Calculated properties

crystal; space group; system; expt.; functional; remark; formation energy [eV per atom]
FeCoPt2Ni2; P-6m2, No. 187; 1 + 1 superlattice; -; GGA-PBEsol; -; -0.1
NaMnF3; Pnma, No. 62; -; -; r²SCAN; -; -3.0
Cs2NaCeBr6 double perovskite; -; -; -; r²SCAN+U; -; -2.1
Sr6InAl2; Immm, No. 71; -; -; r²SCAN; -; -0.2
ScAuGe; P63mc; -; -; r²SCAN; -; -0.8
CdSc8In22TcS48; R3, No. 146; -; -; r²SCAN; -; -1.1
Ti4CN3; P-3m1, No. 164; -; -; PET-OMat-S (machine-learned potential); -; -1.4
rock-salt AgCl; -; -; formation enthalpy = -127 kJ/mol (cubic, 298 K); revPBE; -; -0.4
RbGa(NH2)4; P4/n, No. 85; -; -; r²SCAN+rVV10; -; -0.5
BaAu2HfSe4; I222, No. 23; -; -; GGA-PBEsol; -; -0.9
ZrAgAl; Pnma; -; -; r²SCAN; -; -0.3
Ti2MnTe6; C2/m; sheet, 1 layer; -; LDA; doubtful: it includes the strain energy of another functional's geometry; -0.4
NaSr3Br7; Cmcm, No. 63; -; -; r²SCAN+rVV10; -; -2.2
BaAg2GeTe3S; P1; -; -; r²SCAN+rVV10; -; -0.7
PbZn2STe2; Imm2, No. 44; -; -; GGA-PBEsol; -; -0.3
Rb3MoBr6; P21/c, No. 14; -; -; r²SCAN+U+rVV10; -; -1.6
BeZnCdTe3; Cc; -; -; SCAN+rVV10; doubtful: it includes the strain energy of another functional's geometry; -0.4
TiMo2Be2C4; R-3m, No. 166; -; -; r²SCAN; -; -0.4
BiSc3S6; Fdd2, No. 43; -; -; r²SCAN+rVV10; -; -1.7
V5MoRu2C2N2; C2; -; -; GGA-PBEsol; -; -0.5
Mo4S5Se3; Pm, No. 6; -; -; BEEF-vdW; doubtful: it relaxed to a cell whose proportions differ from the given one's by over 8%; -0.7
Cs4RbI5; Immm, No. 71; -; -; r²SCAN+rVV10; -; -1.7
Hf6C3ON2; C2/m; -; -; r²SCAN; -; -1.7
KLiTe; Pnma; -; -; r²SCAN; -; -1.2
BeCu2SiSe2S2; Amm2, No. 38; 1 + 1 superlattice; -; r²SCAN; -; -0.5
MnGaSn; I4/mmm; -; -; HSE; doubtful: it includes the strain energy of another functional's geometry; 0.1
LaTi0.625Sc0.375O3; Pnma; random alloy; -; r²SCAN+U; -; -3.7
La6GeP2S3; C2/m, No. 12; -; -; r²SCAN+rVV10; -; -2.0
ZrRuSe; F-43m, No. 216; -; -; RPA@r²SCAN; -; -0.7
WNbSiGe; Pmm2, No. 25; -; -; LDA; doubtful: it includes the strain energy of another functional's geometry; -0.1
ScHf2Ir3; P4/mmm, No. 123; -; -; TM; -; -0.9
CaIr2SiGe; P4/nmm, No. 129; -; -; HSE; doubtful: it includes the strain energy of another functional's geometry; -0.9